Computed values

r2SCAN run on cubic ordered BaTe₀.₇₅Se₀.₂₅ in Pm3̄m finished: wavenumber of the lowest-lying optical phonon at the Brillouin zone centre (negative if imaginary) = 43.75 cm-1, mean clamped-ion dielectric constant = 5.181, mean long-wavelength refractive index = 2.276, birefringence Δn (ne − no) = 0.000